Calculated properties

Compound & Symmetry & Case & Method & Remark & Result \\
\hline
LaAlSe2 & Pm & - & r2SCAN meta-GGA & - & shear elastic modulus 39.0 GPa; tensile modulus 96.6 GPa; Poisson's ratio (μ) 0.24; density ρ 5.38 g/cm^3; bulk modulus 60.9 GPa; universal elastic anisotropy (A$_U$) 0.27 \\
SnSe$_2$/Mo$_x$W$_{1-x}$Te$_2$ (x = 0.5) heterobilayer & - & - & r2SCAN+rVV10 with HSE06 band edges & unreliable, as it has next to no gap; this method failed a lab check: barrier for holes & valence band step from SnSe$_2$ to Mo$_{0.5}$W$_{0.5}$Te$_2$ 1.25 eV \\
brownmillerite Sr$_2$Fe$_2$O$_5$ & No. 57 & +1.6% uniaxial strain along [010], other dimensions held & rigid-ion Morse (force field) & doubtful: it relaxed to a cell whose proportions differ from the given one's by over 8% & elastic strain energy 2.081 meV atom⁻¹; uniaxial stress σ (positive in tension) 3.040 GPa \\
ErOBr & No. 129 & - & HSE06+D3 & - & density ρ 7.73 g/cm^3; ΔE vs. competing phases -99 meV atom⁻¹ \\
C$_{12}$H$_4$B$_2$Br$_2$Cl$_4$ & No. 15 & - & r2SCAN+rVV10 & - & hull distance 272 meV atom⁻¹; cohesive energy 5.21 eV per atom; density ρ 2.24 g/cm^3 \\
Tl$_3$CuNb$_2$Se$_{12}$ & No. 14 & - & rVV10 & - & a 9.615 angstrom; b-axis length 13.432 angstrom; cell length c 17.258 angstrom; β angle 117.31 ° \\
diamond-cubic Ge & Fd-3m & electrons & r2SCAN + SOC & The undoped crystal's own electrons and holes change the coefficient by 10 μV/K or more up to 10¹⁸ per cm³ at 600 K and up to 10¹⁹ at 900 K, and the second set's often at heavier doping and lower temperature too. Those values hang on the gap, and on giving electrons and holes the same relaxation time. r2SCAN usually makes a gap too narrow. HSE06 gives these bands a gap of 0.69 eV & peak relaxation-time-normalized power factor at 300 K 14 ×10¹⁰ W/(m K² s); peak relaxation-time-normalized power factor at 600 K 52 ×10¹⁰ W/(m K² s); peak relaxation-time-normalized power factor at 900 K 110 ×10¹⁰ W/(m K² s) \\
zinc gallium selenide & No. 111 & - & r2SCAN + SOC & - & Seebeck coefficient S$_a$ of the undoped material at 900 K -555 μV K⁻¹; undoped c-axis Seebeck coefficient at 900 K -664 μV K⁻¹ \\